First-principles data

- SiAsSe in Pnna, no. 52: r2SCAN+rVV10 1D u_rms(Si) at 0 K 0.050 Å, 1D u_rms(As) at 0 K 0.043 Å, 1D u_rms(Se) at 0 K 0.047 Å
- potassium tetrafluoroberyllate in Pnma, no. 62: DFT-r2SCAN 1D u_rms(K) at 0 K 0.062 Å, 1D u_rms(Be) at 0 K 0.064 Å, 1D u_rms(F) at 0 K 0.074 Å
- orpiment (As2S3) in P21/c: r2SCAN+rVV10 1D u_rms(As) at 0 K 0.047 Å, 1D u_rms(S) at 0 K 0.058 Å
- copper molybdate in P-1, no. 2: DFT-r2SCAN 1D u_rms(Cu) at 0 K 0.042 Å, 1D u_rms(Mo) at 0 K 0.034 Å, 1D u_rms(O) at 0 K 0.059 Å
- ZnCr5Se8 in F-43m, no. 216: DFT-r2SCAN 1D u_rms(Zn) at 0 K 0.047 Å, 1D u_rms(Cr) at 0 K 0.044 Å, 1D u_rms(Se) at 0 K 0.042 Å
- scheelite calcium tungstate: DFT-r2SCAN 1D u_rms(Ca) at 0 K 0.048 Å, 1D u_rms(W) at 0 K 0.031 Å, 1D u_rms(O) at 0 K 0.059 Å
- La2O(CN2)2 in C2/c, no. 15: DFT-r2SCAN 1D u_rms(La) at 0 K 0.034 Å, 1D u_rms(C) at 0 K 0.058 Å, 1D u_rms(O) at 0 K 0.059 Å, 1D u_rms(N) at 0 K 0.065 Å
- Heusler ScAu2In: DFT-r2SCAN 1D u_rms(Sc) at 0 K 0.049 Å, 1D u_rms(Au) at 0 K 0.042 Å, 1D u_rms(In) at 0 K 0.041 Å